Simulation summary

| Compound | Symmetry | Case | Theory | Result |
|---|---|---|---|---|
| RbBi₂Br₇ | P1̄, No. 2 | - | r²SCAN+rVV10 | electron DOS mass m_de 3.9 m_0; CB effective density of states at room temperature 2e+20 per cm³; energy difference between the first and second conduction bands 0.00 eV; m_h* 4.8 m_0; m_h* (DOS) 4.7 m_0; effective DOS N_v (T = 300 K) 2.6e+20 per cm³ |
| Zr₂PdAl₃ | R3̄m, No. 166 | point defect Ta_{Zr}, 1 in 8 | HSE06 | density of states within about 0.4 eV of the Fermi energy 0.619 states/eV per atom |